Calculated properties

LDA gives Hg4SiGe3Te4 in P3m1 (under biaxial strain of -2.25% in the (0001) plane) a DOS near E_F (about ±0.4 eV) of 0.263 states/eV per atom and an average in-plane stress (σ_xx + σ_yy)/2 (tensile > 0) of -1.312 GPa.

r²SCAN gives the titanium niobium gallium antimonide Ti7Nb3Ga3Sb3 in P-62m a N(E_F) of 0.61 per eV per atom.

r²SCAN predicts that the strontium gold silicide Sr2Au6Si3 in P-62m has an imaginary part of the interband dielectric function at 0.5 eV of 44, an imaginary part of the interband dielectric function at 0.75 eV of 36, an imaginary part of the interband dielectric function at 1 eV of 37, an imaginary part of the interband dielectric function at 1.25 eV of 25, an imaginary part of the interband dielectric function at 1.5 eV of 20 and an imaginary part of the interband dielectric function at 2 eV of 15.

r²SCAN+rVV10 predicts that the (001) face of strontium mercury niobium oxide Sr2Hg2Nb3O10 in I4/mmm has a vacuum work function of 5.16 eV.

r²SCAN gives Li2BiSbTe4 in P2/m (remark: doubtful) a ⟨ε_∞⟩ of 15.35 and a mean long-wavelength refractive index of 3.918.

r²SCAN predicts that intermetallic Sc4HfPd5 in P4/mmm has an average Bader charge of Sc of 1.60 e, an average Bader charge of Hf of 1.67 e and an average Bader charge of Pd of -1.61 e.

r²SCAN predicts that Li2Ag4P6O18·2H2O in P-1 has a conduction-band effective mass of 0.60 m₀.

r²SCAN+rVV10 gives the sodium thallium uranium selenide NaTl2U3Se8 in R3m a total m_s (with SOC) of 4.70 μB per formula unit.

r²SCAN predicts that Ba2(CN2)F2 in Cmce has a shear modulus of elasticity of 23 GPa and a Young's modulus of 61 GPa.

r²SCAN gives the strontium sulfide SrS3 in P-42_1m an electron density-of-states effective mass of 1.2 m₀, an electron effective density of states (Nc) at 300 K of 3.2e+19 per cm³, an energy separation to the next conduction band of 0.09 eV, a hole effective mass of 2.4 m₀, a density of states effective mass of holes of 4.7 m₀ and a N_v at 300 K of 2.6e+20 per cm³.

r²SCAN+DMFT at 600 K with a fixed double counting predicts that LiCd3Co4Mn8S16 in P-4m2 (double counting: fixed, kelvin: 600) has a relative DMFT spectral weight of the magnetic ions at the poorer gap edge (taken as 0 for no gap or a gap set by a wide band) of 0.00 %.

r²SCAN gives intermetallic Mg12IrIn6 in R-3 an intensity reflection coefficient at 450 nm of 77 %, an intensity reflection coefficient at 550 nm of 77 %, an intensity reflection coefficient at 633 nm of 77 % and an intensity reflection coefficient at 650 nm of 78 %.